First-principles data

Calculations on CdPbN$_{2}$ (I$\bar{4}$2d, tetragonal) with DFT (r2SCAN) yield a cell volume (Z = 4) of 272.0 Å³. Calculations on Ba$_{7}$Ca$_{2}$Mn$_{3}$V$_{2}$O$_{20}$ (R$\bar{3}$m, rhombohedral) with r²SCAN+U yield a cell volume (hexagonal axes) of 1521 Å³ and a number of atoms in the cell of 102. With DFT (r2SCAN), we obtain for simple cubic Ge (Pm$\bar{3}$m, cubic) a cell volume of 19.10 Å³ and a number of atoms in the cell of 1. Calculations on HfNiRhGa (F$\bar{4}$3m, cubic) with DFT (r2SCAN) yield a cell volume of 234.4 Å³ and a number of atoms in the cell of 16. With DFT (LDA), we obtain for Ca$_{2}$MgNBi (P4/mmm, tetragonal) a cell volume of 100.4 Å³ and a number of formula units Z of 1. With DFT (r2SCAN), we obtain for Ta$_{4}$BeAl (P4/mcc, tetragonal) a cell volume (12 atoms) of 190.8 Å³. With vdW-DF3-opt2, we obtain for NbRe$_{3}$ (P4$_{2}$/mmc, tetragonal) a cell volume of 124.1 Å³ and a number of formula units Z of 2. Calculations on rocksalt CoO with r²SCAN+U yield a cell volume of 77.36 Å³ and a number of atoms in the cell of 8. With DFT (r2SCAN), we obtain for CuScAs2O7 (C2, monoclinic) a cell volume of 277.9 Å³ and a number of atoms in the cell of 22. Calculations on Ti$_{3}$NbPt$_{2}$ (P4/mmm, tetragonal) with hybrid DFT (HSE06) yield a cell volume (Z = 1) of 96.22 Å³. Calculations on EuMn$_{2}$Sb$_{2}$ (P3m1, trigonal) with DFT (r2SCAN) yield a cell volume of 136.2 Å³, a number of formula units Z of 1 and a volume per atom of 27.24 Å³. Calculations on Al$_{7}$C$_{3}$N$_{3}$ (P6$_{3}$mc, hexagonal) with DFT (r2SCAN) yield a cell volume (26 atoms) of 288.3 Å³ and a volume per atom of 11.09 Å³. With DFT-PBE, we obtain for HfZr$_{2}$TiN$_{4}$ (Cmmm, orthorhombic) a cell volume of 183.5 Å³ and a number of formula units Z of 2. Calculations on Mg$_{2}$Ga$_{2}$O$_{5}$ (C2/m, monoclinic) with DFT (r2SCAN) yield a cell volume (Z = 4) of 361.4 Å³. With DFT-PBE, we obtain for Pb$_{2}$TiTaO$_{6}$ (P4/mmm, tetragonal) a cell volume (10 atoms) of 131.6 Å³ and a volume per atom of 13.16 Å³. Calculations on RbCuSe (P6$_{3}$/mmc, hexagonal) with r²SCAN+rVV10 yield a cell volume (6 atoms) of 153.1 Å³. Calculations on LiTaRhTl (F$\bar{4}$3m, cubic) with DFT-PBEsol yield a cell volume of 252.1 Å³ and a number of atoms in the cell of 16. With PET-MAD-S 1.6 (machine-learned potential), we obtain for MgScHf (I4mm, tetragonal) a cell volume (6 atoms) of 137.4 Å³ and a volume per atom of 22.89 Å³. Calculations on LiSc$_{2}$Pt (Fm$\bar{3}$m, cubic) with SCAN yield a cell volume of 282.6 Å³, a number of atoms in the cell of 16 and a volume per atom of 17.66 Å³. Calculations on Ca4GdSe5 (I4/m) with DFT (r2SCAN) yield a cell volume (Z = 2) of 513.2 Å³ and a volume per atom of 25.66 Å³. With DFT (r2SCAN), we obtain for Y$_{3}$ZrTe$_{4}$ (Pm$\bar{3}$m, cubic) a cell volume (Z = 1) of 229.6 Å³. With PET-MAD-S 1.6+D3(BJ) (machine-learned potential), we obtain for In$_{2}$SbBi (R3m, rhombohedral) a cell volume (hexagonal axes, Z = 3) of 431.8 Å³ and a volume per atom of 35.99 Å³. Calculations on BiAlSe$_{2}$F$_{4}$ (P2$_{1}$/c, monoclinic) with r²SCAN+rVV10 yield a cell volume (Z = 8) of 1101 Å³. With DFT (r2SCAN), we obtain for W$_{5}$Mo$_{4}$Fe (P4/mmm, tetragonal) a cell volume (Z = 1) of 154.4 Å³.